* ordered Mg0.5Hg0.5S [I-42d]: PBEsol+D3(BJ) volume of the conventional unit cell 376.0 Å³, number of atoms in the cell 16
* Ge3C [R-3m]: PBEsol unit cell volume (hexagonal axes, Z = 6) 412.2 Å³
* TaAu2 [I4/mmm]: r2SCAN unit cell volume (Z = 6) 316.6 Å³
* NaSnIrH6 [P3m1]: PET-MAD-S 1.6 (machine-learned potential) unit-cell volume 107.6 Å³, number of formula units Z 1, volume per atom 11.95 Å³
* half-Heusler HfPdSn: PET-OMat-S (machine-learned potential) cell volume 257.3 Å³, number of atoms in the cell 12, volume per atom 21.44 Å³
* SnNb2GaSb2 [P-4m2]: r2SCAN cell volume V 122.5 Å³, number of formula units Z 1, volume per atom 20.41 Å³
* AgInTe2O8 [C2/m]: HSE06 cell volume V (Z = 2) 418.1 Å³
* ordered In0.5Ga0.5AlO3 [R32]: SevenNet-0 (machine-learned potential) conventional cell volume (hexagonal axes) 611.9 Å³, number of atoms in the cell 60, volume per atom 10.20 Å³